Task: estimate the r2SCAN result for CaCdAl4Ge2 (space group R-3m, #166).
Answer: cell volume V (hexagonal axes) 509.1 Å³ and number of atoms in the cell 24

Q: What does r²SCANh give for KSr2Ni2O6 (space group C2/c, #15)?
A: The unit cell volume is 557.9 Å³, the number of atoms in the cell is 44 and the volume per atom is 12.68 Å³.

Task: estimate the r2SCAN result for cesium dichlorobromide (CsBrCl2) (space group R-3m, #166).
Answer: cell volume (hexagonal axes, 12 atoms) 401.4 Å³ and volume per atom 33.45 Å³

Task: estimate the r²SCAN+D3(BJ) result for TiZr2Se3Te2S (space group Cm, #8).
Answer: volume of the conventional unit cell 472.8 Å³ and number of formula units Z 2

Q: What does HSE06 give for LiRh2Al (space group Fm-3m, #225)?
A: The unit-cell volume is 200.3 Å³ and the number of atoms in the cell is 16.

Q: What does TM give for manganese distannide (MnSn2) (space group P4/mmm, #123) (remark: not the ground state)?
A: The unit cell volume is 64.44 Å³ and the number of formula units Z is 1.

Task: estimate the PBE result for Hg2AsCl (space group R3m, #160).
Answer: unit-cell volume (hexagonal axes) 388.1 Å³ and number of atoms in the cell 12

Task: estimate the PBEsol result for MnFe2Co (space group P3m1, #156).
Answer: volume of the conventional unit cell 39.66 Å³ and number of formula units Z 1

Task: estimate the PET-OMAD-S (machine-learned potential) result for silicon carbide (SiC) (space group P3m1, #156).
Answer: cell volume V 85.05 Å³ and number of atoms in the cell 8

Task: estimate the vdW-DF2 result for HgInBr (space group F-43m).
Answer: unit cell volume 496.9 Å³ and number of formula units Z 4

Q: What does PBE give for ordered In0.75Ga0.25P (space group R3m, #160)?
A: The unit-cell volume (hexagonal axes) is 601.1 Å³, the number of atoms in the cell is 24 and the volume per atom is 25.05 Å³.

Q: What does PBE give for Na2FeTeO6 (space group P-1, #2)?
A: The unit cell volume (Z = 2) is 225.8 Å³ and the volume per atom is 11.29 Å³.

Q: What does SevenNet-0 (machine-learned potential) give for Sc2Os2O7 (space group Fd-3m, #227)?
A: The cell volume (Z = 8) is 990.2 Å³.

Task: estimate the PBE result for Ga6SbPTe4 (space group C2/m, #12).
Answer: conventional cell volume (Z = 2) 578.9 Å³ and volume per atom 24.12 Å³

Task: estimate the r2SCAN result for PtNiAgAl3 (space group P3m1, #156).
Answer: unit cell volume (6 atoms) 87.34 Å³ and volume per atom 14.56 Å³

Task: estimate the r²SCAN+rVV10 result for TiZr2S5Se (space group Cm).
Answer: unit cell volume (Z = 2) 399.3 Å³